| compound | symmetry | case | method | remark | result |
|---|---|---|---|---|---|
| rhombohedral lead cadmium selenide Pb<sub>4</sub>CdSe<sub>5</sub> | R-3m, no. 166 | - | DFT (PBEsol) | doubtful: the gap is so narrow that the bands may be inverted | mean electron effective mass 0.12 m_e |
| orthorhombic Hf-Pb compound Hf<sub>2</sub>Pb | Cmcm, no. 63 | - | LAK | - | density of states within about 0.2 eV of the Fermi level 0.740 states/eV per atom |
| monoclinic cesium yttrium protactinium selenide Cs<sub>2</sub>Y<sub>2</sub>PaSe<sub>6</sub> | C2/m, no. 12 | - | r²SCAN+rVV10 | - | mean phonon frequency (Cs) 58 cm-1; mean phonon frequency (Y) 142 cm-1; mean phonon frequency (Pa) 102 cm-1; mean phonon frequency (Se) 131 cm-1 |
| monoclinic Zn-Ga-Al compound Zn<sub>2</sub>Ga<sub>8</sub>Al | C2/m, no. 12 | - | DFT (r2SCAN) | - | reflectance (450 nm) 80 %; reflectance (550 nm) 77 %; reflectance (633 nm) 75 %; reflectance (650 nm) 74 % |
| tetragonal Sc-Pd-Ag compound Sc<sub>2</sub>PdAg | P4/mmm, no. 123 | - | DFT (r2SCAN) | - | states at the Fermi level 0.71 per eV per atom |
| orthorhombic ZrSe<sub>2</sub>S | Pnma, no. 62 | - | r²SCAN+rVV10 | - | volume 22.8 Å³/atom |
| tetragonal ordered In<sub>0.4</sub>Al<sub>0.6</sub>Sb | I-4m2, no. 119 | - | DFT (PBEsol) | - | volume 31.3 Å³/atom |
| Sr2Au3Al | Pmm2 | - | DFT (r2SCAN) | - | resistivity times mean free path along worst axis 21.0 ×10⁻¹⁶ Ω m² |
| monoclinic Sr-Mg-Ag compound Sr<sub>8</sub>MgAg<sub>2</sub> | C2/m, no. 12 | - | DFT (r2SCAN) | - | volume 43.1 Å³/atom |
| orthorhombic Hf-Zn-In compound Hf<sub>2</sub>Zn<sub>3</sub>In | Fmmm, no. 69 | - | DFT (r2SCAN) | - | states at Fermi level with spin-orbit coupling 0.41 per eV per atom |
| PrCo2B2C | I4/mmm | (1 0 1)-oriented surface, half a plane of Pr termination above Co | DFT (r2SCAN) | - | surface energy 1.88 J/m2 |
| orthorhombic Ti-Zn compound Ti<sub>2</sub>Zn | Cmcm, no. 63 | - | DFT (r2SCAN) | - | formation energy -0.15 eV/atom |
| trigonal ordered Sn<sub>0.125</sub>Ge<sub>0.25</sub>Si<sub>0.625</sub> | P3m1, no. 156 | neutral native Ge interstitial (Ge<sub>i</sub>), calculated in a cell of 48 atoms | HSEsol | - | density of states within about 0.4 eV of the Fermi level 0.179 states/eV per atom |
| rhombohedral yttrium oxyiodide | R-3m, no. 166 | +2.4% biaxial strain parallel to (0001), zero out-of-plane strain | HSE06+D3(BJ) | - | computed smallest direct gap 3.558 eV |
| amorphous Si64Mg36 oxynitride with 63% N | - | - | r²SCAN+rVV10 | a learned potential made the glass; this method failed its lab check; its conductivities tend to be low | Allen-Feldman thermal conductivity (100 K) 0.499 W/(m K); Allen-Feldman thermal conductivity (150 K) 0.769 W/(m K); Allen-Feldman thermal conductivity (200 K) 0.965 W/(m K); Allen-Feldman thermal conductivity (250 K) 1.11 W/(m K); Allen-Feldman thermal conductivity (400 K) 1.35 W/(m K); Allen-Feldman thermal conductivity (500 K) 1.43 W/(m K) |
| tetragonal ordered Mg<sub>2.5</sub>Cd<sub>0.5</sub>Zn<sub>2</sub>Sn | I4/mmm, no. 139 | - | PET-OMat-S (machine-learned potential) | - | lowest optical phonon at the zone centre (negative if imaginary) 31.67 cm⁻¹ |
| monoclinic sodium plutonium oxide NaPuO<sub>4</sub> | P2<sub>1</sub>/c, no. 14 | - | DFT (r2SCAN) | - | mean electron effective mass 3.60 m_e |
| arsenopyrite-type RuSbS | - | electrons | HSE06 + spin-orbit coupling | - | Seebeck coefficient at 900 K (doping 1e+18 per cm³) -808 μV/K; Seebeck coefficient at 900 K (doping 1e+19 per cm³) -616 μV/K; Seebeck coefficient at 900 K (doping 1e+20 per cm³) -419 μV/K; Seebeck coefficient at 900 K (doping 1e+21 per cm³) -230 μV/K |
| tetragonal Ho-In compound Ho<sub>5</sub>In<sub>3</sub> | I4/mcm, no. 140 | - | DFT (r2SCAN) | - | mean Bader basin volume (Ho) 21.2 Å³; mean Bader basin volume (In) 37.9 Å³ |
| CdBe3S3Te | R3m | - | DFT (r2SCAN) | - | volume 19.0 Å³/atom |
| AgMg2InSe4 | I-42m | - | r²SCAN and r²SCAN+rVV10 | signs depend on the cell's orientation | Pockels coefficient (r63) 2.36 pm/V; Pockels coefficient (r41) 1.94 pm/V |
| cubic Sc-Ni-Pd-Sn compound ScNiPdSn | F-43m, no. 216 | - | DFT (r2SCAN) | - | permittivity at 633 nm (ε1) -2.7; permittivity at 633 nm (ε2) 15 |
| tetragonal francium lead chloride FrPb<sub>2</sub>Cl<sub>5</sub> | I4/mcm, no. 140 | - | r²SCAN+rVV10 | - | distance to the next valence band 0.00 eV |
| RbLi2BrCl2 | Immm | - | DFT (PBEsol) | - | lowest optical phonon at the zone centre (negative if imaginary) 46.06 cm⁻¹; mean electronic relative permittivity 2.817; long-wavelength refractive index (mean over directions) 1.679 |
| monoclinic CuAgGe<sub>2</sub>N<sub>2</sub>O<sub>2</sub> | Pm, no. 6 | - | DFT (PBEsol) | - | mean electronic relative permittivity 5.658; long-wavelength refractive index (mean over directions) 2.379 |
| tetragonal lanthanum platinum gallium germanide La<sub>2</sub>Pt<sub>4</sub>GaGe<sub>3</sub> | P-4m2, no. 115 | - | DFT (r2SCAN) | - | density 11.5 g/cm³ |
| Zr2Ti2IrCu | P4/mmm | 1 + 1 superlattice | hybrid DFT (HSE06) | - | density of states within about 0.4 eV of the Fermi level 0.419 states/eV per atom |
| beta-lithium orthotantalate | - | F-for-O substitution (FO), 8f lattice site located at 0.2, 0.12, 0.37 | r²SCAN with HSE06 band edges | further charges may be stable | transition level above valence band (+1/0) 4.50 eV; transition level below conduction band (+1/0) 1.71 eV |
| orthorhombic Y<sub>4</sub>PSe<sub>3</sub> | Cmmm, no. 65 | - | DFT (r2SCAN) | - | daylight through a 10 nm film 77 %; width of hyperbolic range 0.00 eV; mean interband ε2 from 800 to 2500 nm 16 |
| Pd3Pt2NiGe3 | Pm | Si substituting for Pt (4-fold site), 1 in 8 | DFT (PBEsol) | - | density of states within about 0.4 eV of the Fermi level 0.270 states/eV per atom |
| orthorhombic BaLaNO | Pca2<sub>1</sub>, no. 29 | - | MACE-MPA-0 (machine-learned potential) | doubtful: it relaxed to a cell whose proportions differ from the given one's by over 8% | shear modulus (Hill average) 22.15 GPa; Young's modulus (Hill average) 59.69 GPa; Poisson's ratio (Hill average) 0.348; longitudinal speed of sound in a polycrystal 4.176 km/s; transverse speed of sound in a polycrystal 2.019 km/s; elastic Debye temperature 236.2 K |
| Rb2LiVS4 | Fddd | - | r²SCAN+rVV10 | - | formation energy -1.38 eV/atom |